First-principles data

MgCdTe2 [I-42d], Li on Mg's site, in the growth that favours it most; r2SCAN+rVV10 with HSE06 band edges (remark: further charges may be stable); formation energy at the VBM for charge state +1 1.02 eV; formation energy at the VBM for charge state 0 1.00 eV; formation energy at the VBM for charge state -1 1.43 eV
AgCuO2 [C2/m], V_Ag, atomic chemical potentials pinned by the products of host decomposition; r2SCAN with HSE06 band edges; formation energy at the VBM for charge state 0 1.48 eV; formation energy at the VBM for charge state -1 1.57 eV
TbHo3S6 [P2_1/m], Tb_i, defect formation energy minimized over growth conditions; r2SCAN with HSE06 band edges (remark: further charges may be stable); formation energy at the VBM for charge state +3 -3.19 eV; formation energy at the VBM for charge state +2 -1.64 eV; formation energy at the VBM for charge state +1 0.10 eV; formation energy at the VBM for charge state 0 1.96 eV
AgCuGa2Te2Se2 [C2], Se_Te, defect formation energy minimized over growth conditions; r2SCAN+rVV10 with HSE06 band edges; formation energy at the VBM for charge state 0 0.00 eV
brannerite-type zinc metavanadate, Ho_Zn, defect formation energy minimized over growth conditions; r2SCAN with HSE06 band edges (remark: further charges may be stable); formation energy at the VBM for charge state +1 -1.73 eV; formation energy at the VBM for charge state 0 1.09 eV
KLaTe2 [R-3m], V_Te, defect formation energy minimized over growth conditions; r2SCAN+rVV10 with HSE06 band edges (remark: further charges may be stable); formation energy at the VBM for charge state +2 -1.92 eV; formation energy at the VBM for charge state +1 -0.60 eV
CuBO2 [I-42d], Si on B's site, in the growth that favours it most; r2SCAN with HSE06 band edges (remark: further charges may be stable); formation energy at the VBM for charge state +1 0.28 eV; formation energy at the VBM for charge state -1 5.77 eV
2H-barium nickel trioxide [P6_3/mmc], N_O, defect formation energy minimized over growth conditions; r2SCAN with HSE06 band edges; formation energy at the VBM for charge state +1 2.08 eV; formation energy at the VBM for charge state 0 3.31 eV; formation energy at the VBM for charge state -1 5.87 eV
1T-HfS2 [P-3m1], Sc on Hf's site, in the growth that favours it most; r2SCAN+rVV10 with HSE06 band edges; formation energy at the VBM for charge state +1 1.83 eV; formation energy at the VBM for charge state 0 1.25 eV; formation energy at the VBM for charge state -1 1.28 eV
Na2Te2O5 (sodium ditellurite) [C2/c], N_O, Wyckoff site 8f, x = 0.15, y = 0.5, z = 0.25, optimal growth conditions for forming this defect; r2SCAN with HSE06 band edges (remark: further charges may be stable); formation energy at the VBM for charge state +3 0.68 eV; formation energy at the VBM for charge state +2 2.08 eV; formation energy at the VBM for charge state +1 3.51 eV; formation energy at the VBM for charge state 0 3.99 eV; formation energy at the VBM for charge state -1 4.93 eV
Mg2ZnP2 [P3m1], interstitial P, in the growth that favours it most; r2SCAN with HSE06 band edges; formation energy at the VBM for charge state +1 1.19 eV; formation energy at the VBM for charge state 0 2.03 eV; formation energy at the VBM for charge state -1 2.62 eV; formation energy at the VBM for charge state -2 5.03 eV
Sr2ScGaO5 [Ima2], Ga vacancy, in the growth that favours it most; r2SCAN with HSE06 band edges (remark: further charges may be stable); formation energy at the VBM for charge state +3 2.23 eV; formation energy at the VBM for charge state +2 2.27 eV; formation energy at the VBM for charge state +1 2.50 eV; formation energy at the VBM for charge state 0 3.33 eV; formation energy at the VBM for charge state -1 5.04 eV; formation energy at the VBM for charge state -2 6.55 eV
Ca5Sn2As6 [Pbam], Co_Sn, defect formation energy minimized over growth conditions; r2SCAN+rVV10 with HSE06 band edges; formation energy at the VBM for charge state +2 1.28 eV; formation energy at the VBM for charge state +1 1.02 eV; formation energy at the VBM for charge state 0 0.87 eV; formation energy at the VBM for charge state -1 1.07 eV; formation energy at the VBM for charge state -2 1.51 eV; formation energy at the VBM for charge state -3 2.74 eV
BaMg2Bi2 [P-3m1], V_Ba, defect formation energy minimized over growth conditions; r2SCAN+rVV10 with HSE06 band edges; formation energy at the VBM for charge state +2 2.44 eV; formation energy at the VBM for charge state 0 1.72 eV; formation energy at the VBM for charge state -1 1.74 eV; formation energy at the VBM for charge state -2 1.81 eV
Ba3Sn2O7 [I4/mmm], F on O's site, site 4e at 0 0 0.31, in the growth that favours it most; r2SCAN with HSE06 band edges (remark: further charges may be stable); formation energy at the VBM for charge state +1 -2.29 eV; formation energy at the VBM for charge state 0 1.23 eV
wurtzite beryllium telluride, Be_i, defect formation energy minimized over growth conditions; r2SCAN with HSE06 band edges; formation energy at the VBM for charge state -4 15.46 eV
SrSnV2O8 [C2/c], Sb_Sn, defect formation energy minimized over growth conditions; r2SCAN with HSE06 band edges (remark: further charges may be stable); formation energy at the VBM for charge state +1 -3.12 eV
Rb2TbScTe4 [P2/m], interstitial H, in the growth that favours it most; r2SCAN+rVV10 with HSE06 band edges (remark: further charges may be stable); formation energy at the VBM for charge state +1 1.15 eV; formation energy at the VBM for charge state -1 2.69 eV
Hf2N2Se [P6_3/mmc], N_i, defect formation energy minimized over growth conditions; r2SCAN with HSE06 band edges; formation energy at the VBM for charge state +1 4.08 eV; formation energy at the VBM for charge state 0 4.66 eV; formation energy at the VBM for charge state -1 5.00 eV; formation energy at the VBM for charge state -2 6.59 eV; formation energy at the VBM for charge state -3 7.19 eV
Ca3InP3 [Pnma], Cr on In's site, in the growth that favours it most; r2SCAN with HSE06 band edges; formation energy at the VBM for charge state +3 0.67 eV; formation energy at the VBM for charge state +2 0.09 eV; formation energy at the VBM for charge state +1 -0.10 eV; formation energy at the VBM for charge state 0 0.41 eV; formation energy at the VBM for charge state -1 1.24 eV; formation energy at the VBM for charge state -2 2.61 eV
In2AlN3 [Cmc2_1], V_In, atomic chemical potentials pinned by the products of host decomposition; r2SCAN with HSE06 band edges (remark: further charges may be stable); formation energy at the VBM for charge state +3 3.48 eV; formation energy at the VBM for charge state +2 4.40 eV; formation energy at the VBM for charge state +1 5.29 eV; formation energy at the VBM for charge state 0 6.16 eV; formation energy at the VBM for charge state -1 7.69 eV; formation energy at the VBM for charge state -2 9.51 eV
Sr2ZnTiS5 [Cmc21], Ti vacancy, in the growth that favours it most; r2SCAN with HSE06 band edges (remark: further charges may be stable; By its imaginary polar vibration the perfect crystal would distort at 0 K, and these numbers are for the undistorted form); formation energy at the VBM for charge state +2 0.13 eV; formation energy at the VBM for charge state +1 0.85 eV; formation energy at the VBM for charge state 0 1.22 eV; formation energy at the VBM for charge state -2 2.62 eV; formation energy at the VBM for charge state -4 4.56 eV
ordered Mg0.25Hg0.75Se [P-43m], V_Mg, defect formation energy minimized over growth conditions; r2SCAN+rVV10 with HSE06 band edges (remark: further charges may be stable); formation energy at the VBM for charge state +4 0.38 eV; formation energy at the VBM for charge state +3 0.61 eV; formation energy at the VBM for charge state +2 0.61 eV; formation energy at the VBM for charge state 0 1.40 eV; formation energy at the VBM for charge state -1 2.28 eV; formation energy at the VBM for charge state -2 2.33 eV
YCuS2 [Pnma], Mg_Cu, defect formation energy minimized over growth conditions; r2SCAN with HSE06 band edges (remark: further charges may be stable); formation energy at the VBM for charge state +1 -0.25 eV